DFT results

diarsenic pentaselenide in Fdd2 / r2SCAN+rVV10 / elastic stiffness C11 31.2 GPa / elastic stiffness C12 4.0 GPa / elastic stiffness C13 16.4 GPa / elastic stiffness C22 12.9 GPa / elastic stiffness C23 11.4 GPa / elastic stiffness C33 16.8 GPa
IrSb in P6₃/mmc / r²SCAN / transition temperature T_c calculated with μ* set to 0.10 5.2 K / transition temperature T_c calculated with μ* set to 0.16 3.3 K
Mg₃Zr₄N₇ in I4/mmm / r2SCAN+rVV10 / minimum plasma energy over polarizations 2.03 eV / E_p,mid/E_p,max of the three principal plasma energies 1 / solar absorptance α_s (flat surface) 63 % / daylight transmittance at a film thickness of 10 nm 83 % / localized surface plasmon resonance quality factor −ε_1/ε_2 at 1064 nm 2.96 / optical reflectance for 1064 nm light 64 %
LaAg₂Ga₂ in I4/mmm / rev-vdW-DF2 / minimum optical phonon frequency ω_min at the Γ point (imaginary modes negative) 58.24 1/cm